Calculated properties

compound  symmetry  functional  result
monoclinic Al2 Cu2 S1 Te3  C2  r2SCAN+rVV10  average frequency weighted by the Cu partial VDOS 121 cm-1; average frequency weighted by the Al partial VDOS 291 cm-1; average frequency weighted by the Te partial VDOS 119 cm-1; average frequency weighted by the S partial VDOS 265 cm-1
monoclinic Fe2 La3 O10  C2/m  r2SCAN+U  average phonon frequency 318 cm-1; Debye temperature θ_D from the average phonon frequency 611 K; largest gap in the phonon spectrum 0 cm-1; vibrational zero-point energy 59.2 meV atom⁻¹; specific heat at constant volume at 298 K 0.435 J/(g K)
tetragonal ordered ZnSe₀.₂S₀.₈  I-4m2  DFT-r2SCAN  average frequency weighted by the Zn partial VDOS 150 cm-1; average frequency weighted by the Se partial VDOS 167 cm-1; average frequency weighted by the S partial VDOS 273 cm-1
tetragonal Fe1 Mg14 O16 Zn1  P4/mmm  r2SCAN+U  average frequency weighted by the Mg partial VDOS 346 cm-1; average frequency weighted by the Zn partial VDOS 186 cm-1; average frequency weighted by the Fe partial VDOS 227 cm-1; average frequency weighted by the O partial VDOS 439 cm-1